- Ti3ZrHf2N6 (C2/m, #12): HSE06 unit cell volume 252.6 Å³, number of atoms in the cell 24
- Al5In3P2Bi2Sb4 (Cm, #8): PBE unit cell volume 985.0 Å³, number of atoms in the cell 32, volume per atom 30.78 Å³